Calculated properties

When W₃BC₃ (Imm2) (at the lattice parameters of V₃BC₃) is calculated with HSE06, the electronic DOS in a window of about ±0.2 eV centered on the Fermi energy is 0.256 states/eV per atom.
We ran PBEsol on rock-salt CdTe (Fm-3m) and found that its electronic DOS in a window of about ±0.2 eV centered on the Fermi energy is 0.462 states/eV per atom and its average Fermi velocity is 6.010 10⁵ m/s.
When Ti₃TeSe₅ (P31m) is calculated with HSE06+D3(BJ), the electronic DOS in a window of about ±0.2 eV centered on the Fermi energy is 0.189 states/eV per atom.
When Rh7In (Fm-3m) is calculated with HSEsol, the electronic DOS in a window of about ±0.2 eV centered on the Fermi energy is 0.781 states/eV per atom.
We ran r2SCAN+SOC on RuTi₃ (Fm3̄m) and found that its electronic DOS in a window of about ±0.2 eV centered on the Fermi energy is 0.688 states/eV per atom, its largest on-site spin moment is 1.236 μB, its largest magnitude of the atomic orbital moment μL is 0.021 μB and its total-energy difference E − E_Immm is 70.05 meV atom⁻¹.
When the (1 0 0) surface plane of SnIn₂Au₆ (C2/m) (film thickness 8.7 Å) is calculated with HSE06 (remark: doubtful), the electronic DOS in a window of about ±0.2 eV centered on the Fermi energy is 0.261 states/eV per atom.
We ran LDA on SrRu2Se6 (P-31m) and found that its electronic DOS in a window of about ±0.2 eV centered on the Fermi energy is 0.416 states/eV per atom.
We ran HSE06 on Ni₂PtCu₃ (P3m1) and found that its electronic DOS in a window of about ±0.2 eV centered on the Fermi energy is 0.253 states/eV per atom, its spin polarisation of the electronic states near the Fermi level is -6.73 % and its largest on-site spin moment is 1.111 μB.
When Co4Ga3Sn (P4/mmm) (+0.75% uniaxial strain along [100]) is calculated with MS2, the electronic DOS in a window of about ±0.2 eV centered on the Fermi energy is 0.497 states/eV per atom.
When AlCuPt₂ (I4/mmm) is calculated with r2SCAN, the electronic DOS in a window of about ±0.2 eV centered on the Fermi energy is 0.226 states/eV per atom and the average Fermi velocity is 10.12 10⁵ m/s.
We ran PBEsol on CuPt3 (Pmmm) and found that its electronic DOS in a window of about ±0.2 eV centered on the Fermi energy is 1.342 states/eV per atom, its average Fermi velocity is 2.729 10⁵ m/s, its Hill shear modulus is 66.26 GPa, its VRH Young's modulus is 183.0 GPa, its Hill-averaged Poisson ratio is 0.381 and its isotropic aggregate VP is 4.271 km/s.
We ran r2SCAN on the (0001) surface of Ca4Ag2Ga (R-3m) (8.3 Å film) and found that its electronic DOS in a window of about ±0.2 eV centered on the Fermi energy is 0.622 states/eV per atom.
When A15 AuZr₃ is calculated with r2SCAN, the electronic DOS in a window of about ±0.2 eV centered on the Fermi energy is 0.918 states/eV per atom.
When GeSe (Pm-3m) is calculated with PBEsol, the electronic DOS in a window of about ±0.2 eV centered on the Fermi energy is 0.578 states/eV per atom and the average Fermi velocity is 8.172 10⁵ m/s.
When Ta2ZrVN4 (P4mm) is calculated with HSE06 (remark: not the ground state; doubtful), the electronic DOS in a window of about ±0.2 eV centered on the Fermi energy is 0.380 states/eV per atom.
When V2Al3 (P4/m) is calculated with HSE06, the electronic DOS in a window of about ±0.2 eV centered on the Fermi energy is 0.454 states/eV per atom.